Computed values

According to HSE, YCd2GaS4 [P-3m1] has a unit cell volume (8 atoms) of 198.5 Å³ and a volume per atom of 24.81 Å³.

According to r2SCANh, SrY2O [R-3m] has a volume of the conventional unit cell (hexagonal axes, Z = 3) of 315.7 Å³ and a volume per atom of 26.31 Å³.

According to PET-OMat-S (machine-learned potential), ScGaAlN3 [I4mm] has a conventional cell volume (12 atoms) of 120.5 Å³.

At the HSE level, Cu2GeSTe2 [Cm] shows a cell volume V of 287.8 Å³, a number of formula units Z of 2 and a volume per atom of 23.98 Å³.

According to r2SCAN+rVV10, Hf4Bi3Te [P4mm] has a cell volume of 207.1 Å³ and a number of formula units Z of 1.

According to GGA-PBEsol, Zr3HfO8 [Pmmm] has a volume of the unit cell of 129.2 Å³ and a number of formula units Z of 1.

At the MACE-MPA-0 (machine-learned potential) level, In5N4Sb [R3m] shows a cell volume (hexagonal axes) of 612.9 Å³ and a number of atoms in the cell of 30.

At the HSE level, Pt2AgGa2 [P-3m1] shows a volume of the unit cell (Z = 1) of 86.14 Å³ and a volume per atom of 17.23 Å³.

According to r²SCAN, BaNbSbO6 [Cm] has a volume of the unit cell (Z = 2) of 286.1 Å³ and a volume per atom of 15.89 Å³.

At the rev-vdW-DF2 level, PbMgS2 [P3m1] shows a cell volume V of 112.6 Å³ and a number of atoms in the cell of 4.

At the r²SCAN level, MnAg2AuS4 [I-42m] shows a volume of the unit cell (Z = 2) of 345.2 Å³.

According to DFT-LDA, 1T-TaS2 has a unit-cell volume of 53.57 Å³, a number of atoms in the cell of 3 and a volume per atom of 17.86 Å³.

At the r²SCAN level, SrMgSn [Pnma] shows a volume of the unit cell (Z = 4) of 354.5 Å³ and a volume per atom of 29.54 Å³.

At the GGA-PBEsol level, Hf2Zr2VN5 [R-3m] shows a unit-cell volume (hexagonal axes, 30 atoms) of 329.3 Å³.

According to GFN1-xTB (tight binding), ordered GaP0.8Sb0.2 [Imm2] has a unit cell volume of 471.9 Å³, a number of atoms in the cell of 20 and a volume per atom of 23.60 Å³.

According to GGA-PBE, LiIrB [Fddd] has a conventional cell volume of 596.6 Å³, a number of formula units Z of 16 and a volume per atom of 12.43 Å³.

According to r²SCAN, Y2MnCoSn2 [P21/m] has a unit cell volume of 264.4 Å³, a number of formula units Z of 2 and a volume per atom of 22.03 Å³.

At the GGA-PBEsol level, HfZr2TiO8 [P-4m2] shows a unit cell volume of 128.2 Å³ and a number of formula units Z of 1.

At the GGA-PBEsol level, Ca4Ga8Sn3Ge [I4/mmm] shows a volume of the conventional unit cell (32 atoms) of 674.3 Å³.

At the GGA-PBE level, PtCu3 [Pm-3m] shows a cell volume (4 atoms) of 51.90 Å³.

At the DFT-LDA level, Y3Sc2Al3O12 garnet shows a conventional cell volume of 1803 Å³, a number of atoms in the cell of 160 and a volume per atom of 11.27 Å³.

According to r2SCAN+D3(BJ), Be4Se3S [I4mm] has a unit-cell volume of 285.0 Å³ and a number of formula units Z of 2.

According to r²SCAN, ZnGa2P4 [C2221] has a volume of the conventional unit cell of 573.7 Å³ and a number of atoms in the cell of 28.

According to r²SCAN, Sr2ZnMoO6 [I4/m] has a cell volume of 249.1 Å³ and a number of atoms in the cell of 20.

According to MACE-MPA-0 (machine-learned potential), YPdTlO4 [I4mm] has a volume of the conventional unit cell of 187.3 Å³ and a number of atoms in the cell of 14.

At the r²SCAN level, CaNiGa4 [Pmma] shows a unit cell volume (Z = 2) of 206.5 Å³ and a volume per atom of 17.21 Å³.

According to PET-OMat-S (machine-learned potential), InF3 [R-3c] has a unit cell volume (hexagonal axes) of 388.4 Å³ and a number of atoms in the cell of 24.

According to BLYP, BaLaZn4 [P6/mmm] has a unit cell volume of 159.9 Å³, a number of atoms in the cell of 6 and a volume per atom of 26.65 Å³.

At the r²SCAN level, RhPt5Al4 [P4/mmm] shows a cell volume (Z = 1) of 143.8 Å³.

At the SOGGA level, PbSn2ZnSe4 [P4mm] shows a conventional cell volume of 198.0 Å³ and a number of atoms in the cell of 8.

At the MACE-MPA-0 (machine-learned potential) level, Ni3AgSn2Sb [Cm] shows a conventional cell volume of 248.7 Å³ and a number of formula units Z of 2.

According to r2SCAN+U, KFeO2 [Immm] has a cell volume (Z = 4) of 265.6 Å³ and a volume per atom of 16.60 Å³.